{"compound": "stannite-type Cu2ZnSnSe4", "method": "PET-OMat-S (machine-learned potential)", "unit cell volume (16 atoms) [Å³]": 381.9, "volume per atom [Å³]": 23.87}
{"compound": "FeNiGe2", "space_group": "No. 31", "method": "PET-OMat-S (machine-learned potential)", "unit cell volume [Å³]": 107.4, "number of formula units Z": 2}